Calculated properties

1. BaSnGe (001) surface [Pnma]: DFT-r2SCAN surface energy 0.39 J/m²
2. CsYCdSe₃ [Cmcm], Mg dopant on an Y site: r2SCAN+rVV10 with HSE06 band edges zero phonon line (electron capture at charge 0) 2.30 eV, relaxation energy (electron capture at charge 0) 0.97 eV, mean phonon energy (electron capture at charge 0) 18 meV, lower bound on the Huang Rhys factor (electron capture at charge 0) 54.4, classical barrier to nonradiative capture (electron capture at charge 0) 0.46 eV, emission peak if radiative (electron capture at charge 0) 1.33 eV
3. ErNi₂P₂ [I4/mmm]: phonons alone in r2SCAN, at 300 K mean free path of electrons at 300 K 10.3 nm
4. Ba(OH)Br [Pnma], Br antisite on the O site: r2SCAN with HSE06 band edges transition level above valence band (+1/-1) 4.06 eV, transition level below conduction band (+1/-1) 1.69 eV
5. LiTiIrSi [F4̄3m], Mg dopant on a Li site, site fraction 1/16: DFT-PBEsol substitution energy 1.73 eV
6. Ti3SiC [Cmcm]: PBEsol+DMFT at 600 K with a fixed double counting, paramagnetic paramagnet's gap by DMFT 0.0 eV, mass enhancement by DMFT 1.16, electronic heat capacity coefficient γ by DMFT, per formula unit 9.1 mJ/(mol K²), largest instantaneous local moment along one axis by DMFT 1.60 μB, paramagnet's largest lasting local moment along one axis by DMFT 0.11 μB
7. SrLaRhO₄ [I4mm]: DFT-r2SCAN states at the Fermi level per eV per atom of its element (Sr 4d) 0.006, states at the Fermi level per eV per atom of its element (La 5d) 0.005, states at the Fermi level per eV per atom of its element (La 4f) 0.001, states at the Fermi level per eV per atom of its element (Rh 4d) 0.19, states at the Fermi level per eV per atom of its element (O 2p) 0.022
8. C3H20N4O10 [Fmm2], at 3 GPa: vdW-DF3-opt2 mean electron effective mass 0.67 electron masses
9. In₃Al₂AsSb₄ [C2]: DFT-r2SCAN formation energy -0.29 eV per atom
10. LuSnSbO6 [P312]: SevenNet-0 (machine-learned potential) formation energy -2.19 eV per atom
11. BaSnSeS [P63mc]: r2SCAN with spin–orbit coupling valence spin splitting 5 meV, conduction spin splitting 0.00 meV
12. β-AgIO₃: r2SCAN+rVV10 formation energy -0.37 eV per atom [experiment: AgIO3 (Pca21): formation enthalpy -41.7 kcal/mol (298 K)]
13. Ti₂AgZn₃ [P4/mmm]: DFT-r2SCAN volume 15.4 Å³ per atom
14. Ti₂Pd₃Cu₄ [C2/m]: DFT-r2SCAN unscreened plasma energy of free electrons 3.49 eV, least unscreened plasma energy over polarisations 3.00 eV, lowest plasmon 11.22 eV, sunlight absorbed by an opaque piece 43 %, daylight through a 10 nm film 16 %, width of hyperbolic range 0.00 eV
15. C₇H₃CdNO₄ [P2₁/c]: r2SCAN+rVV10 energy above hull 211 meV/atom, cohesive energy 5.43 eV/atom, density 2.78 g/cm³
16. Tl₃CuCd₂F₉ [C2/m]: r2SCAN+U sizes of spin moments (with spin-orbit coupling, Cu) 0.81 μB